## orthorhombic Tb3GaO6 (No. 36)
r2SCAN results
E_form: -3.46 eV/atom

## tetragonal strontium hexafluorogermanate (No. 84)
r2SCAN results
E_form: -3.29 eV/atom

## rhombohedral CsBiTe2 (No. 160)
HSE06 results
E_form: -0.68 eV/atom

## tetragonal FePd6Ga (No. 123)
r2SCAN results
E_form: -0.30 eV/atom

## orthorhombic Ti4PtZn (No. 65)
TM results
remark: doubtful: it includes the strain energy of another functional's geometry
E_form: -0.42 eV/atom

## monoclinic Li5AmO5 (No. 12)
r2SCAN results
E_form: -2.25 eV/atom

## rhombohedral As4Te3 (No. 166)
r2SCAN+D3(BJ) results
E_form: 0.04 eV/atom

## Zr6Cr3Ir2Pd (Cmmm)
SevenNet-0 (machine-learned potential) results
E_form: -0.45 eV/atom

## hexagonal MgBeSi (No. 194)
r2SCAN results
E_form: 0.01 eV/atom

## trigonal Si4GeSn3 (No. 156)
rMS-RPBEl results
remark: doubtful: it includes the strain energy of another functional's geometry
E_form: 0.17 eV/atom

## orthorhombic Er2Ni2Ga (No. 71)
r2SCAN results
E_form: -0.62 eV/atom

## tetragonal PtCu3Al4 (No. 123)
MACE-MPA-0 (machine-learned potential) results
E_form: -0.37 eV/atom

## hexagonal Y8Pd (No. 189)
SevenNet-l3i5 (machine-learned potential) results
E_form: -0.19 eV/atom

## monoclinic La3Y2Pd2 (No. 12)
r2SCAN results
E_form: -0.48 eV/atom

## TlCu18In8Ga9O36 (P-3m1)
r2SCANh results
E_form: -1.35 eV/atom

## RbLiO (P4/nmm)
RPA@r2SCAN results
remark: doubtful: it includes the strain energy of another functional's geometry
E_form: -1.55 eV/atom

## trigonal Zr9O2N4 (No. 165)
r2SCAN results
E_form: -1.83 eV/atom

## tetragonal Hf2Pd2GaBi (No. 115)
PET-OMat-S+D3(BJ) (machine-learned potential) results
E_form: -0.52 eV/atom

## P2S3 (Pnma)
rev-vdW-DF2 results
E_form: -0.15 eV/atom
observed: P2S3 (phase not stated): formation enthalpy = -0.167 eV/atom (298 K)

## monoclinic Sc6SnAs2Te3 (No. 12)
r2SCAN results
E_form: -1.34 eV/atom

## orthorhombic CdIn2SeS3 (No. 44)
r2SCAN results
E_form: -0.78 eV/atom

## monoclinic Ti6Nb3Pd (No. 11)
r2SCAN results
E_form: -0.08 eV/atom

## monoclinic Pd2PtSn4 (No. 12)
SG4 results
E_form: -0.58 eV/atom

## orthorhombic La3GaSn2 (No. 62)
r2SCAN results
E_form: -0.83 eV/atom